formula & space group & functional & result \\
\hline
trigonal Nb₃Mn₇FeIn & P3m1 & r2SCAN & field gradient Vzz (Fe) -2.79 ×10²¹ V/m²; field gradient's asymmetry (Fe) 0.19; field gradient Vzz (In) 2.69 ×10²¹ V/m²; field gradient's asymmetry (In) 0.20; quadrupole coupling size (In) 50.2 MHz; highest NQR line (In) 8.34 MHz \\
tetragonal CrFe₂Ru & P4/mmm & r2SCAN & field gradient Vzz (Cr) 1.56 ×10²¹ V/m²; field gradient's asymmetry (Cr) 0.00; quadrupole coupling size (Cr) 5.66 MHz; highest NQR line (Cr) 2.83 MHz; field gradient Vzz (Fe) -3.33 ×10²¹ V/m²; field gradient's asymmetry (Fe) 0.88 \\
tetragonal PbCdSnBr₆ & P4₂nm & r2SCAN+rVV10 & field gradient Vzz (Pb) -5.34 ×10²¹ V/m²; field gradient's asymmetry (Pb) 0.20; field gradient Vzz (Cd) -1.21 ×10²¹ V/m²; field gradient's asymmetry (Cd) 0.10; field gradient Vzz (Sn) -2.14 ×10²¹ V/m²; field gradient's asymmetry (Sn) 0.16 \\
Ti5NbC4 & C2/m & r2SCAN & field gradient Vzz (Nb) -3.38 ×10²¹ V/m²; field gradient's asymmetry (Nb) 0.03; quadrupole coupling size (Nb) 26.2 MHz; highest NQR line (Nb) 4.36 MHz \\
tetragonal Sc₄In & I4/m & r2SCAN & field gradient Vzz (Sc) -0.95 ×10²¹ V/m²; field gradient's asymmetry (Sc) 0.03; quadrupole coupling size (Sc) 5.05 MHz; highest NQR line (Sc) 1.08 MHz; field gradient Vzz (In) -4.60 ×10²¹ V/m²; field gradient's asymmetry (In) 0.00 \\
monoclinic MnIrPt₆ & C2/m & r2SCAN & field gradient Vzz (Mn) -0.11 ×10²¹ V/m²; quadrupole coupling size (Mn) 0.877 MHz; highest NQR line (Mn) 0.254 MHz \\
monoclinic Sr₂PdIn₃ & Cm & r2SCAN & field gradient Vzz (Pd) 6.69 ×10²¹ V/m²; field gradient's asymmetry (Pd) 0.44; quadrupole coupling size (Pd) 107 MHz; highest NQR line (Pd) 30.9 MHz \\
CsLaCuO3 & C2/m & r2SCAN+U & field gradient Vzz (Cs) -16.3 ×10²¹ V/m²; field gradient's asymmetry (Cs) 0.29; quadrupole coupling size (Cs) 1.35 MHz; highest NQR line (Cs) 0.287 MHz; field gradient Vzz (La) 8.04 ×10²¹ V/m²; field gradient's asymmetry (La) 0.09 \\
trigonal NiRhBi₂ & P3̄m1 & r2SCAN & field gradient Vzz (Bi) 16.7 ×10²¹ V/m²; field gradient's asymmetry (Bi) 0.00; quadrupole coupling size (Bi) 171 MHz; highest NQR line (Bi) 28.4 MHz \\
hexagonal Zr₄SnSbN₂ & P6̄m2 & r2SCAN & field gradient Vzz (N) -0.26 ×10²¹ V/m²; field gradient's asymmetry (N) 0.00; quadrupole coupling size (N) 0.127 MHz; highest NQR line (N) 0.095 MHz \\
TbNiGa & Pnma & r2SCAN & field gradient Vzz (Ni) 4.51 ×10²¹ V/m²; field gradient's asymmetry (Ni) 0.38; quadrupole coupling size (Ni) 17.7 MHz; highest NQR line (Ni) 9.05 MHz; field gradient Vzz (Ga) 5.19 ×10²¹ V/m²; field gradient's asymmetry (Ga) 0.07 \\
monoclinic V₂MnPd₆ & C2/m & r2SCAN & field gradient Vzz (V) -0.95 ×10²¹ V/m²; field gradient's asymmetry (V) 0.23; quadrupole coupling size (V) 1.19 MHz; highest NQR line (V) 0.253 MHz; field gradient Vzz (Mn) -2.27 ×10²¹ V/m²; field gradient's asymmetry (Mn) 0.11 \\
tetragonal Ba₂AgGa₃Ge₄ & P4̄m2 & r2SCAN & field gradient Vzz (Ba) -2.76 ×10²¹ V/m²; field gradient's asymmetry (Ba) 0.46; quadrupole coupling size (Ba) 15.7 MHz; highest NQR line (Ba) 8.14 MHz; field gradient Vzz (Ag) -2.30 ×10²¹ V/m²; field gradient's asymmetry (Ag) 0.00 \\
cubic Ca₆PtO₈ & Fm3̄m & r2SCAN & field gradient Vzz (Ca) 2.97 ×10²¹ V/m²; field gradient's asymmetry (Ca) 0.52; quadrupole coupling size (Ca) 2.93 MHz; highest NQR line (Ca) 0.611 MHz; field gradient Vzz (Pt) 0.00 ×10²¹ V/m² \\
hexagonal EuAgSb & P6₃/mmc & r2SCAN+rVV10 & field gradient Vzz (Sb) -14.1 ×10²¹ V/m²; field gradient's asymmetry (Sb) 0.00; quadrupole coupling size (Sb) 185 MHz; highest NQR line (Sb) 55.5 MHz \\
tetragonal Ir₅Zn₂SiB₂ & P4/mbm & r2SCAN & field gradient Vzz (B) 0.31 ×10²¹ V/m²; field gradient's asymmetry (B) 0.64; quadrupole coupling size (B) 0.300 MHz; highest NQR line (B) 0.160 MHz \\
monoclinic Cu₂Mg₁₁O₁₃ & C2/m & r2SCAN & field gradient Vzz (Cu) -16.1 ×10²¹ V/m²; field gradient's asymmetry (Cu) 0.27; quadrupole coupling size (Cu) 85.4 MHz; highest NQR line (Cu) 43.2 MHz \\
monoclinic LaAu₉Zn₃ & C2/m & r2SCAN & field gradient Vzz (La) -1.43 ×10²¹ V/m²; quadrupole coupling size (La) 7.12 MHz; highest NQR line (La) 1.49 MHz \\
Y2Ru5SnB2 & P4/mbm & r2SCAN & field gradient Vzz (Y) 10.0 ×10²¹ V/m²; field gradient's asymmetry (Y) 0.61; field gradient Vzz (Sn) 12.5 ×10²¹ V/m²; field gradient's asymmetry (Sn) 0.00; field gradient Vzz (B) -0.14 ×10²¹ V/m²; field gradient's asymmetry (B) 0.86 \\
triclinic RbY₆C₂Br₁₂ & P1̄ & r2SCAN+rVV10 & field gradient Vzz (Rb) -1.94 ×10²¹ V/m²; field gradient's asymmetry (Rb) 0.34; quadrupole coupling size (Rb) 6.27 MHz; highest NQR line (Rb) 3.20 MHz; field gradient Vzz (C) -1.79 ×10²¹ V/m²; field gradient's asymmetry (C) 0.03 \\
κ-Hf₉Mo₄Co & - & r2SCAN & field gradient Vzz (Co) 8.49 ×10²¹ V/m²; field gradient's asymmetry (Co) 0.00; quadrupole coupling size (Co) 86.2 MHz; highest NQR line (Co) 18.5 MHz \\
Sc2Mn3Ni & C2/m & r2SCAN & field gradient Vzz (Sc) -1.32 ×10²¹ V/m²; field gradient's asymmetry (Sc) 0.28; quadrupole coupling size (Sc) 7.05 MHz; highest NQR line (Sc) 1.50 MHz; field gradient Vzz (Ni) 1.88 ×10²¹ V/m²; field gradient's asymmetry (Ni) 0.83 \\
orthorhombic NaMnPdO₄ & Imma & r2SCAN+U & field gradient Vzz (Na) 0.22 ×10²¹ V/m²; field gradient's asymmetry (Na) 0.63; quadrupole coupling size (Na) 0.544 MHz; highest NQR line (Na) 0.289 MHz; field gradient Vzz (Mn) -4.77 ×10²¹ V/m²; field gradient's asymmetry (Mn) 0.80 \\
TlGaCl4 & Pnma & r2SCAN+rVV10 & field gradient Vzz (Tl) -7.44 ×10²¹ V/m²; field gradient's asymmetry (Tl) 0.23; field gradient Vzz (Ga) -0.81 ×10²¹ V/m²; field gradient's asymmetry (Ga) 0.44; quadrupole coupling size (Ga) 3.37 MHz; highest NQR line (Ga) 1.74 MHz \\